DFT results

Task: estimate the HSE06+SOC result for free holes in CaMg₂Bi₂ in #164.
Answer: thermopower S with 1e+18 carriers/cm³ at 900 K 36 μV/K, thermopower S with 1e+19 carriers/cm³ at 900 K 287 μV/K and thermopower S with 1e+20 carriers/cm³ at 900 K 154 μV/K

Q: What does HSE06+SOC give for free holes in Ta₂NiSe₇ in #12?
A: The thermopower S with 1e+18 carriers/cm³ at 900 K is -2 μV/K, the thermopower S with 1e+19 carriers/cm³ at 900 K is -1 μV/K, the thermopower S with 1e+20 carriers/cm³ at 900 K is 8 μV/K and the thermopower S with 1e+21 carriers/cm³ at 900 K is 53 μV/K.

Q: What does HSE06+SOC give for free holes in 2H delafossite CuAlO₂?
A: The thermopower S with 1e+18 carriers/cm³ at 900 K is 902 μV/K, the thermopower S with 1e+19 carriers/cm³ at 900 K is 704 μV/K, the thermopower S with 1e+20 carriers/cm³ at 900 K is 505 μV/K and the thermopower S with 1e+21 carriers/cm³ at 900 K is 304 μV/K.

Q: What does r2SCAN+SOC give for free holes in ZnSnSbP in #9 (remark: The undoped crystal's own electrons and holes change the coefficient by 10 μV/K or more up to 10¹⁸ per cm³ at 600 K and up to 10¹⁹ at 900 K, and the second set's often at heavier doping and lower temperature too. Those values hang on the gap, and on giving electrons and holes the same relaxation time. r2SCAN usually makes a gap too narrow. HSE06 gives these bands a gap of 0.91 eV)?
A: The thermopower S with 1e+18 carriers/cm³ at 900 K is 63 μV/K, the thermopower S with 1e+19 carriers/cm³ at 900 K is 350 μV/K, the thermopower S with 1e+20 carriers/cm³ at 900 K is 203 μV/K and the thermopower S with 1e+21 carriers/cm³ at 900 K is 94 μV/K.

Task: estimate the HSE06+SOC result for free holes in BaMg₂(AsO₄)₂ in #148.
Answer: thermopower S with 1e+18 carriers/cm³ at 900 K 825 μV/K, thermopower S with 1e+19 carriers/cm³ at 900 K 627 μV/K, thermopower S with 1e+20 carriers/cm³ at 900 K 429 μV/K and thermopower S with 1e+21 carriers/cm³ at 900 K 233 μV/K

Task: estimate the HSE06+SOC result for free holes in cubic CdO₂ in #205.
Answer: thermopower S with 1e+18 carriers/cm³ at 900 K 799 μV/K, thermopower S with 1e+19 carriers/cm³ at 900 K 601 μV/K, thermopower S with 1e+20 carriers/cm³ at 900 K 404 μV/K and thermopower S with 1e+21 carriers/cm³ at 900 K 221 μV/K

Q: What does r2SCAN+SOC give for holes in MgTa2N4 in Cmcm (remark: The undoped crystal's own electrons and holes change the coefficient by 10 μV/K or more up to 10¹⁸ per cm³ at 900 K, and the second set's often at heavier doping and lower temperature too. Those values hang on the gap, and on giving electrons and holes the same relaxation time. r2SCAN usually makes a gap too narrow. HSE06 gives these bands a gap of 1.29 eV)?
A: The thermopower S with 1e+18 carriers/cm³ at 900 K is 280 μV/K, the thermopower S with 1e+19 carriers/cm³ at 900 K is 426 μV/K, the thermopower S with 1e+20 carriers/cm³ at 900 K is 260 μV/K and the thermopower S with 1e+21 carriers/cm³ at 900 K is 148 μV/K.

Task: estimate the r2SCAN+SOC result for CB electrons in Al₂(CN₂)₃ in #167.
Answer: thermopower S with 1e+18 carriers/cm³ at 900 K -650 μV/K, thermopower S with 1e+19 carriers/cm³ at 900 K -453 μV/K, thermopower S with 1e+20 carriers/cm³ at 900 K -261 μV/K and thermopower S with 1e+21 carriers/cm³ at 900 K -110 μV/K

Q: What does r2SCAN+SOC give for CB electrons in La₂Ag₂O₂TeSe in #99?
A: The thermopower S with 1e+18 carriers/cm³ at 900 K is -505 μV/K, the thermopower S with 1e+19 carriers/cm³ at 900 K is -311 μV/K, the thermopower S with 1e+20 carriers/cm³ at 900 K is -145 μV/K and the thermopower S with 1e+21 carriers/cm³ at 900 K is -82 μV/K.

Q: What does r2SCAN+SOC give for free holes in orthorhombic BaH₂?
A: The thermopower S with 1e+18 carriers/cm³ at 900 K is 734 μV/K, the thermopower S with 1e+19 carriers/cm³ at 900 K is 536 μV/K, the thermopower S with 1e+20 carriers/cm³ at 900 K is 338 μV/K and the thermopower S with 1e+21 carriers/cm³ at 900 K is 150 μV/K.

Task: estimate the r2SCAN+SOC result for free holes in AgTaTeO₆ in #163 (remark: The undoped crystal's own electrons and holes change the coefficient by 10 μV/K or more up to 10¹⁹ per cm³ at 900 K, and the second set's often at heavier doping and lower temperature too. Those values, of which some even have their sign reversed, hang on the gap, and on giving electrons and holes the same relaxation time. r2SCAN usually makes a gap too narrow. HSE06 gives these bands a gap of 2.26 eV).
Answer: thermopower S with 1e+19 carriers/cm³ at 900 K 572 μV/K, thermopower S with 1e+20 carriers/cm³ at 900 K 422 μV/K and thermopower S with 1e+21 carriers/cm³ at 900 K 225 μV/K

Task: estimate the r2SCAN+SOC result for electrons in Cu9SbAs2S12 in I-42m (remark: The undoped crystal's own electrons and holes change the coefficient by 10 μV/K or more up to 10²⁰ per cm³ at 300 K, up to 10²⁰ at 600 K and up to 10²¹ at 900 K, and the second set's often at heavier doping and lower temperature too. Those values, of which some even have their sign reversed, hang on the overlap, and on giving electrons and holes the same relaxation time. r2SCAN can close a real gap. HSE06 gives these bands a gap of 0.62 eV).
Answer: thermopower S with 1e+18 carriers/cm³ at 900 K 31 μV/K, thermopower S with 1e+19 carriers/cm³ at 900 K 29 μV/K and thermopower S with 1e+21 carriers/cm³ at 900 K -81 μV/K

Q: What does hybrid DFT (HSE06) give for free holes in half-Heusler HoPtBi?
A: The thermopower S with 1e+18 carriers/cm³ at 900 K is 47 μV/K, the thermopower S with 1e+19 carriers/cm³ at 900 K is 75 μV/K, the thermopower S with 1e+20 carriers/cm³ at 900 K is 156 μV/K and the thermopower S with 1e+21 carriers/cm³ at 900 K is 62 μV/K.

Task: estimate the HSE06+SOC result for free holes in Ba₅SrO₆ in #12.
Answer: thermopower S with 1e+18 carriers/cm³ at 900 K 826 μV/K, thermopower S with 1e+19 carriers/cm³ at 900 K 627 μV/K, thermopower S with 1e+20 carriers/cm³ at 900 K 430 μV/K and thermopower S with 1e+21 carriers/cm³ at 900 K 235 μV/K

Q: What does HSE06+SOC give for electrons in LiOH·H2O in C2/m?
A: The thermopower S with 1e+18 carriers/cm³ at 900 K is -562 μV/K, the thermopower S with 1e+19 carriers/cm³ at 900 K is -365 μV/K and the thermopower S with 1e+20 carriers/cm³ at 900 K is -179 μV/K.

Task: estimate the HSE06+SOC result for CB electrons in Ba₂MgBi₂ in #36.
Answer: thermopower S with 1e+18 carriers/cm³ at 900 K -204 μV/K, thermopower S with 1e+19 carriers/cm³ at 900 K -298 μV/K and thermopower S with 1e+20 carriers/cm³ at 900 K -154 μV/K

Q: What does r2SCAN+SOC give for free holes in SiC in #156?
A: The thermopower S with 1e+18 carriers/cm³ at 900 K is 740 μV/K and the thermopower S with 1e+21 carriers/cm³ at 900 K is 163 μV/K.

Q: What does r2SCAN+SOC give for free holes in rock salt ZrC in #225 (remark: The undoped crystal's own electrons and holes change the coefficient by 10 μV/K or more up to 10²¹ per cm³ at 300 K, up to 10²¹ at 600 K and up to 10²¹ at 900 K, and the second set's often at heavier doping and lower temperature too. Those values, of which some even have their sign reversed, hang on the overlap, and on giving electrons and holes the same relaxation time. r2SCAN can close a real gap. HSE06 gives these bands no gap)?
A: The thermopower S with 1e+18 carriers/cm³ at 900 K is -15 μV/K, the thermopower S with 1e+19 carriers/cm³ at 900 K is -15 μV/K, the thermopower S with 1e+20 carriers/cm³ at 900 K is -13 μV/K and the thermopower S with 1e+21 carriers/cm³ at 900 K is 5 μV/K.

Task: estimate the r2SCAN+SOC result for free holes in Ag₃PSe₄ in #31 (remark: The undoped crystal's own electrons and holes change the coefficient by 10 μV/K or more up to 10¹⁹ per cm³ at 900 K, and the second set's often at heavier doping and lower temperature too. Those values hang on the gap, and on giving electrons and holes the same relaxation time. r2SCAN usually makes a gap too narrow. HSE06 gives these bands a gap of 1.40 eV).
Answer: thermopower S with 1e+18 carriers/cm³ at 900 K 94 μV/K, thermopower S with 1e+19 carriers/cm³ at 900 K 522 μV/K, thermopower S with 1e+20 carriers/cm³ at 900 K 340 μV/K and thermopower S with 1e+21 carriers/cm³ at 900 K 147 μV/K

Task: estimate the HSE06+SOC result for CB electrons in RbCu₂Br₃ in #63.
Answer: thermopower S with 1e+18 carriers/cm³ at 900 K -491 μV/K, thermopower S with 1e+19 carriers/cm³ at 900 K -295 μV/K and thermopower S with 1e+20 carriers/cm³ at 900 K -123 μV/K

Task: estimate the HSE06+SOC result for CB electrons in BaAl₂O(BO₃)₂ in #155.
Answer: thermopower S with 1e+18 carriers/cm³ at 900 K -557 μV/K, thermopower S with 1e+19 carriers/cm³ at 900 K -360 μV/K and thermopower S with 1e+20 carriers/cm³ at 900 K -174 μV/K

Q: What does r2SCAN+SOC give for holes in K2Cd2O3 in P21/c (remark: The undoped crystal's own electrons and holes change the coefficient by 10 μV/K or more up to 10¹⁸ per cm³ at 900 K, and the second set's often at heavier doping and lower temperature too. Those values hang on the gap, and on giving electrons and holes the same relaxation time. r2SCAN usually makes a gap too narrow. HSE06 gives these bands a gap of 1.93 eV)?
A: The thermopower S with 1e+18 carriers/cm³ at 900 K is 442 μV/K, the thermopower S with 1e+19 carriers/cm³ at 900 K is 592 μV/K, the thermopower S with 1e+20 carriers/cm³ at 900 K is 399 μV/K and the thermopower S with 1e+21 carriers/cm³ at 900 K is 210 μV/K.

Q: What does HSE06+SOC give for electrons in AgAlSeS in Cc?
A: The thermopower S with 1e+18 carriers/cm³ at 900 K is -434 μV/K, the thermopower S with 1e+19 carriers/cm³ at 900 K is -242 μV/K and the thermopower S with 1e+20 carriers/cm³ at 900 K is -89 μV/K.